Simulation summary

DFT (r2SCAN) run on orthorhombic GaAsO4 [C222_1, #20], calculated at 300 K finished: median speed (heat carriers) = 2.5 km/s
DFT (r2SCAN) run on orthorhombic Ca3AlP3 [Pnma, #62], calculated at 300 K finished: median speed (heat carriers along the best direction) = 2.1 km/s, median lifetime (heat carriers along the best direction) = 4.5 ps
r2SCAN+U run on trigonal AgZnCrF6 [P-31c, #163], calculated at 300 K finished: median speed (heat carriers along the best direction) = 1.4 km/s, median lifetime (heat carriers along the best direction) = 3.3 ps
DFT (r2SCAN) run on orthorhombic In2Ga3P3S3 [Pmm2, #25], calculated at 300 K finished: median speed (heat carriers along the best direction) = 1.8 km/s, median lifetime (heat carriers along the best direction) = 20 ps
DFT (r2SCAN) run on orthorhombic GaSbO4 [Cmmm, #65], calculated at 600 K finished: median speed (heat carriers along the best direction) = 3.7 km/s, median lifetime (heat carriers along the best direction) = 4.2 ps